First-principles data

formula	space group	case	theory	remark	result
Ag3AlF6	Fm-3m	-	r2SCAN	-	average volume per atom 13.8 Å3/atom
Mg2TaN3	No. 12	(111) face, top layer MgTaN2, then N, from the bulk band edges	r2SCAN	-	surface ionization potential 4.28 eV
Se	No. 15	-	r²SCAN+rVV10	-	shortest Se–Se distance 2.28 angstrom
BaRu2Ge2B	No. 123	-	r2SCAN	metallic, and in good metals electrons carry most of the heat	ratio of bulk modulus to shear modulus 1.39; longitudinal acoustic velocity 5.03 km/s; transverse elastic wave velocity vt 3.05 km/s; mean sound speed 3.37 km/s; Debye temperature TD 379 K; theoretical minimum κL 0.89 W m⁻¹ K⁻¹